Computed values

DFT-PBE predicts that Li1 Mg1 Sn1 (space group P$\bar{6}$2m, hexagonal) has a conventional cell volume (9 atoms) of 199.7 Å³.
OFR2 gives Ag1 Al3 (space group P2$_1$/m, monoclinic) a conventional cell volume (8 atoms) of 128.7 Å³.
PET-MAD-S 1.6 (machine-learned potential) predicts that Ru1 Si1 (space group Cmcm, orthorhombic) has a conventional cell volume of 116.3 Å³ and a number of atoms in the cell of 8.
DFT (LDA) gives rutile-type IrO$_2$ a conventional cell volume of 61.58 Å³ and a number of atoms in the cell of 6.
MS0 predicts that Ru1 V3 (space group Immm, orthorhombic) has a conventional cell volume (Z = 2) of 105.3 Å³.
DFT-r2SCAN gives N6 Ta1 Ti2 V1 (space group C2/m, monoclinic) a conventional cell volume (Z = 8) of 1037 Å³.
BLYP predicts that Al1 Ru1 Ta2 (space group I4/mmm, tetragonal) has a conventional cell volume of 135.2 Å³, a number of formula units Z of 2 and a volume per atom of 16.90 Å³.
PET-OMat-S (machine-learned potential) predicts that Co1 Fe12 Pt3 (space group P4/mmm, tetragonal) has a conventional cell volume of 203.5 Å³ and a number of formula units Z of 1.
SevenNet-l3i5+D3(BJ) (machine-learned potential) gives H2 Li1 Na1 S2 (space group Pm, monoclinic) a conventional cell volume of 96.92 Å³, a number of formula units Z of 1 and a volume per atom of 16.15 Å³.
r2SCAN+rVV10 gives Ge1 Pt2 Rh3 (space group P3m1, trigonal) a conventional cell volume (24 atoms) of 341.3 Å³.
r2SCAN+rVV10 gives Pd2 S3 (space group Pmmn, orthorhombic) a conventional cell volume (Z = 2) of 212.1 Å³ and a volume per atom of 21.21 Å³.
MACE-MPA-0 (machine-learned potential) predicts that 2H-GaAs has a conventional cell volume (4 atoms) of 94.81 Å³.
r2SCAN+rVV10 gives Rb2BeBr4 (space group P21/m) a conventional cell volume of 445.1 Å³ and a number of atoms in the cell of 14.
rev-vdW-DF2 predicts that Ag1 Al2 Cu1 (space group P2/m, monoclinic) has a conventional cell volume (Z = 1) of 60.65 Å³ and a volume per atom of 15.16 Å³.
DFT-r2SCAN gives C2 Eu1 (space group I4/mmm, tetragonal) a conventional cell volume (6 atoms) of 100.4 Å³.
r2SCAN+rVV10 gives Ge2 S5 Sc2 (space group P$\bar{3}$m1, trigonal) a conventional cell volume of 185.6 Å³ and a number of formula units Z of 1.